Computed values

Calculations on Te at the Si position in glassy Si33.33O66.67 with DFT-HSE06 (remark: this method missed its lab check; a learned potential made the glass; HSE06 spreads holes too much in silica; often inside a band) yield a standard deviation over sites of the vertical charge transition level above the VBM, charge 0 to -1 of 0.24 eV.
With DFT-HSE06, we obtain for Mo at the Al position in glassy Hf12.5Al25O62.5 (remark: this method missed its lab check; a learned potential made the glass) a standard deviation over sites of the vertical charge transition level above the VBM, charge +3 to +2 of 0.37 eV, a standard deviation over sites of the vertical charge transition level above the VBM, charge +2 to +3 of 0.34 eV, a standard deviation over sites of the vertical charge transition level above the VBM, charge +2 to +1 of 0.45 eV, a standard deviation over sites of the vertical charge transition level above the VBM, charge +1 to +2 of 0.31 eV, a standard deviation over sites of the vertical charge transition level above the VBM, charge +1 to 0 of 0.48 eV and a standard deviation over sites of the vertical charge transition level above the VBM, charge 0 to +1 of 0.54 eV.
Calculations on Y at the Al position in glassy Al25Si12.5O62.5 with DFT-HSE06 (remark: this method missed its lab check; a learned potential made the glass; HSE06 spreads holes too much in silica) yield a standard deviation over sites of the vertical charge transition level above the VBM, charge +1 to 0 of 0.25 eV.
With DFT-HSE06, we obtain for Ti on Al's site in amorphous Al3O3N (remark: this method missed its lab check in oxides; a learned potential made the glass) a standard deviation over sites of the vertical charge transition level above the VBM, charge +1 to 0 of 0.46 eV, a standard deviation over sites of the vertical charge transition level above the VBM, charge 0 to +1 of 0.57 eV and a standard deviation over sites of the vertical charge transition level above the VBM, charge -1 to 0 of 0.37 eV.
With DFT-HSE06, we obtain for Ru at the Nb position in glassy Nb28.57O71.43 (remark: this method missed its lab check; a learned potential made the glass) a standard deviation over sites of the vertical charge transition level above the VBM, charge +1 to 0 of 0.47 eV, a standard deviation over sites of the vertical charge transition level above the VBM, charge 0 to +1 of 0.37 eV, a standard deviation over sites of the vertical charge transition level above the VBM, charge 0 to -1 of 0.42 eV, a standard deviation over sites of the vertical charge transition level above the VBM, charge -1 to 0 of 0.11 eV, a standard deviation over sites of the vertical charge transition level above the VBM, charge -1 to -2 of 0.24 eV and a standard deviation over sites of the vertical charge transition level above the VBM, charge -2 to -1 of 0.30 eV.
With DFT-HSE06, we obtain for Os on Ta's site in amorphous Ta2O5 (remark: this method missed its lab check; a learned potential made the glass) a standard deviation over sites of the vertical charge transition level above the VBM, charge -3 to -2 of 0.60 eV.
Calculations on Si on the O site in glassy Si40N40O20 with DFT-HSE06 (remark: this method missed its lab check in oxides; a learned potential made the glass) yield a standard deviation over sites of the vertical charge transition level above the VBM, charge +2 to +1 of 0.72 eV, a standard deviation over sites of the vertical charge transition level above the VBM, charge +1 to +2 of 0.66 eV, a standard deviation over sites of the vertical charge transition level above the VBM, charge +1 to 0 of 0.64 eV, a standard deviation over sites of the vertical charge transition level above the VBM, charge 0 to +1 of 0.77 eV, a standard deviation over sites of the vertical charge transition level above the VBM, charge -1 to 0 of 0.47 eV and a standard deviation over sites of the vertical charge transition level above the VBM, charge -1 to -2 of 0.47 eV.
Calculations on Ti at the Sn position in glassy Sn33.33O66.67 with DFT-HSE06 (remark: this method missed its lab check; a learned potential made the glass; only 2 of 6 sites gave a value) yield a standard deviation over sites of the vertical charge transition level above the VBM, charge -1 to 0 of 0.05 eV.
Calculations on an O-site vacancy in glassy Zr18.18Al18.18O63.64 with DFT-HSE06 (remark: this method missed its lab check; a learned potential made the glass; only 2 of 6 sites gave a value) yield a standard deviation over sites of the vertical charge transition level above the VBM, charge +2 to +1 of 0.23 eV.
With DFT-HSE06, we obtain for Pb at the Ti position in glassy Ti33.33O66.67 (remark: this method missed its lab check; a learned potential made the glass) a standard deviation over sites of the vertical charge transition level above the VBM, charge +1 to 0 of 0.09 eV, a standard deviation over sites of the vertical charge transition level above the VBM, charge 0 to -1 of 0.17 eV, a standard deviation over sites of the vertical charge transition level above the VBM, charge -1 to 0 of 0.38 eV, a standard deviation over sites of the vertical charge transition level above the VBM, charge -1 to -2 of 0.41 eV and a standard deviation over sites of the vertical charge transition level above the VBM, charge -2 to -1 of 0.10 eV.
With DFT-HSE06, we obtain for the Ti interstitial in glassy Si42.86N57.14 (remark: this method missed its lab check in oxides; a learned potential made the glass) a standard deviation over sites of the vertical charge transition level above the VBM, charge +3 to +2 of 0.56 eV, a standard deviation over sites of the vertical charge transition level above the VBM, charge +2 to +3 of 0.45 eV, a standard deviation over sites of the vertical charge transition level above the VBM, charge +1 to +2 of 0.65 eV, a standard deviation over sites of the vertical charge transition level above the VBM, charge +1 to 0 of 0.38 eV and a standard deviation over sites of the vertical charge transition level above the VBM, charge 0 to +1 of 0.25 eV.
With DFT-HSE06, we obtain for Ce at the Hf position in glassy La18.18Hf18.18O63.64 (remark: this method missed its lab check; a learned potential made the glass; only 2 of 6 sites gave a value) a standard deviation over sites of the vertical charge transition level above the VBM, charge 0 to +1 of 0.11 eV.